First-principles data

When Cs₂PtSb₂ [No. 63] is calculated with revTPSS, the cell volume (Z = 4) is 786.7 Å³.
When C₇H₉N [No. 15] is calculated with PET-MAD-S 1.6+D3(BJ) (machine-learned potential), the volume of the unit cell is 601.1 Å³ and the number of atoms in the cell is 68.
When W₃Te₄ [No. 176] is calculated with HSE06 hybrid DFT, the cell volume V (Z = 2) is 333.2 Å³.
We ran r2SCAN+rVV10 on Ba4PtI4 [C2/m] and found that its volume of the conventional unit cell (18 atoms) is 799.4 Å³ and its volume per atom is 44.41 Å³.
We ran r2SCAN+rVV10 on Bi₂WTe₅ [No. 166] and found that its unit cell volume (hexagonal axes, 24 atoms) is 766.6 Å³.
When Ho₂CuS [No. 63] is calculated with HSE06 hybrid DFT, the unit-cell volume is 337.6 Å³ and the number of atoms in the cell is 16.
When TiMoSi₄ [No. 12] is calculated with DFT (PBEsol), the volume of the conventional unit cell (12 atoms) is 162.9 Å³.
When HfMo2O6 [P42/mnm] is calculated with r2SCAN meta-GGA, the unit cell volume is 212.6 Å³ and the number of formula units Z is 2.